| Formula | Space group | Theory | Result |
|---|---|---|---|
| rhombohedral ordered Sc0.75Al0.25N | R-3m | DFT-PBEsol | cell volume (hexagonal axes, 24 atoms) 250.4 Å³ |
| rhombohedral HoScSb2 | R-3m | MACE-MPA-0 (machine-learned potential) | conventional cell volume (hexagonal axes, 12 atoms) 329.0 Å³ |
| trigonal Ir4Cu | P-3m1 | DFT-r2SCAN | unit cell volume 69.05 Å³; number of atoms in the cell 5 |
| orthorhombic Y4Sb3Bi | Fmmm | DFT-r2SCAN | cell volume 971.6 Å³; number of atoms in the cell 32 |